DFT results

formula & symmetry & case & theory & remark & result \\
\hline
triclinic Al10GaInN10As2 & P1 & - & TM & doubtful: it includes the strain energy of another functional's geometry & formation energy -0.89 eV per atom \\
Ca3RuO6 & P21/c & - & r2SCAN & - & magnetic moment per atom 0.20 Bohr magnetons per atom \\
monoclinic ZrO2 & P21/c & defect pair of Al replacing Zr and La replacing Zr & r2SCAN & the host may rearrange around Al_Zr–La_Zr(0) & (2−/0) CTL above the VBM 0.89 eV \\
Mg5AsP7 & Cm & - & r2SCAN & - & hole effective mass m_h* harmonically averaged over directions 0.485 m_e \\
monoclinic Pd2BaSb2 & P21/m & - & r2SCAN+rVV10 & - & Im ε_inter at ħω = 0.5 eV 64; Im ε_inter at ħω = 0.75 eV 35; Im ε_inter at ħω = 1 eV 28; Im ε_inter at ħω = 1.25 eV 20; Im ε_inter at ħω = 1.5 eV 11; Im ε_inter at ħω = 2 eV 8.2 \\
Ga2Se3 & I41md & electrons & HSE06 with spin–orbit coupling & - & thermoelectric power (TEP) at 900 K with doping of 1e+18 per cubic centimetre -665 uV/K; thermoelectric power (TEP) at 900 K with doping of 1e+19 per cubic centimetre -467 uV/K; thermoelectric power (TEP) at 900 K with doping of 1e+20 per cubic centimetre -274 uV/K; thermoelectric power (TEP) at 900 K with doping of 1e+21 per cubic centimetre -112 uV/K \\
CaSn(BO3)2 & R-3 & - & r2SCAN & - & percent change in lattice parameter a per 1% change in volume 0.19; percent change in lattice parameter c per 1% change in volume 0.62 \\
triclinic WTaO5 & P-1 & - & r2SCAN+U & - & modulus of rigidity 75 GPa; Young's modulus 189 GPa \\
monoclinic Ni3W4Y2C3 & C2/c & - & r2SCAN & - & number of electrons in occupied 4d states per Y atom 2.2; Y 4d-band center vs. E_F (occupied states) -3.04 eV; number of electrons in occupied 5d states per W atom 4.8; W 5d-band center vs. E_F (occupied states) -3.59 eV; number of electrons in occupied 3d states per Ni atom 8.7; Ni 3d-band center vs. E_F (occupied states) -2.09 eV \\
rhombohedral Al3Gd (10-11) & R-3m & a half-occupied layer of GdAl termination above Gd & r2SCAN & - & mean in-plane tensile surface stress 1.4 N/m \\
monoclinic Cu8Ba4TeSe7 & Pm & - & MACE-MPA-0 (machine-learned potential) & - & G_Hill 22.34 GPa; Young's modulus E in the Hill approximation 58.52 GPa; frequency of the highest optical mode at Γ in the computed cell 177.4 cm⁻¹; energy of mixing ΔE_mix (reference states: BaCu2Te2 and BaCu2Se2, both in space group Pnma) 11.29 meV per atom; VRH Poisson's ratio 0.310; longitudinal sound velocity v_l (polycrystalline) 3.595 km/s \\
tetragonal Pt2DyGe2 & P4/nmm & - & r2SCAN & metallic, and in good metals electrons carry most of the heat & Pugh ratio (K/G) 7.84; speed of sound (longitudinal) 3.66 km/s; transverse wave speed c_T 1.21 km/s; mean sound speed 1.38 km/s; Debye temperature T_D 155 K; lower limit of lattice thermal conductivity 0.49 W/(m·K) \\
monoclinic HfSiGe2O8 & C2/m & C2/m chemical order, 67% hetero-pairs & HSE06 & - & a 8.771 Å; cell length b 5.871 Å; cell length c 4.466 Å; volumetric mass density 6.932 g/cm3; mean NN distance 1.839 Å \\
C13H14FNO6 & P-1 & - & r2SCAN+rVV10 & - & E_hull 338 meV per atom; cohesive energy 4.80 eV per atom; volumetric mass density 1.56 g/cm3 \\
CrMoSiO6 & P42nm & - & r2SCAN+U & - & electron DOS effective mass 3.0 m_e; effective conduction band density of states (300 K) 1.3e+20 per cm³; separation between the lowest conduction band and the next one of the same spin 0.51 eV; hole eff. mass 2.8 m_e; density-of-states mass m_d* for holes 4.0 m_e; effective density of states at the valence band edge at 300 K 2e+20 per cm³ \\
CaHfZrIr2 & I-4m2 & - & AM05 & doubtful: it includes the strain energy of another functional's geometry & energy of mixing ΔE_mix (reference states: CaHf2Ir2 and CaZr2Ir2, both in space group I4/mmm) 1.511 meV per atom \\